Computed values

According to DFT-r2SCAN, Sn2Ga2Ti (space group Pn-3m) has an E_f of -0.19 eV per atom.
According to PET-OMat-S (machine-learned potential), Zn2CuPdSr4 (space group P-62m) has an E_f of -0.32 eV per atom.
At the DFT (LDA) level, Al2Cu2PtIrTi2 (space group P-4m2) (remark: doubtful: it includes the strain energy of another functional's geometry) shows an E_f of -0.70 eV per atom.
According to DFT-HSE06, AlGa2In2Sb5 (space group C222_1) has an E_f of -0.24 eV per atom.
According to r2SCAN+rVV10, MgCl2·H2O (space group Pnma) has an E_f of -1.70 eV per atom. As measured, it has a formation enthalpy of -231.03 kcal/mol for MgCl2(H2O)1, or -1.6697 eV/atom (298 K).
According to revPBE+D3, α-manganese orthosilicate (remark: D3 may have made this false) has an E_f of -2.03 eV per atom. In experiments on Mn2SiO4 (Pnma), the formation enthalpy is -413.5 kcal/mol (tephroite, 298 K).
According to DFT-r2SCAN, Pd9VTi2 (space group P4/mmm) has an E_f of -0.53 eV per atom.
At the optB88-vdW level, Cu3Au-type Ir3Ti shows an E_f of -0.75 eV per atom.
At the r2SCAN+rVV10 level, Tl2B2Se7 (space group C2/c) shows an E_f of -0.27 eV per atom.
According to DFT-r2SCAN, VGa2O4 (space group Imma) has an E_f of -2.14 eV per atom.
At the r2SCAN+rVV10 level, BiSmO2Br2 (space group P4mm) shows an E_f of -2.27 eV per atom.
At the DFT-PBE level, cadmium chromium selenide spinel shows an E_f of -0.56 eV per atom.
According to DFT-r2SCAN, Sr5Ca2Sn3N2 (space group Cmmm) has an E_f of -0.82 eV per atom.
At the DFT-r2SCAN level, PtK2H4 (space group P4_2/mnm) shows an E_f of -0.49 eV per atom.
According to r2SCAN+U, FeKPO4 (space group P2_1/c) has an E_f of -2.32 eV per atom.
According to DFT-r2SCAN, GaCoMn2 (space group F-43m) (remark: doubtful: the run may have ended in a false, metastable or unconverged electronic or spin state) has an E_f of -0.16 eV per atom.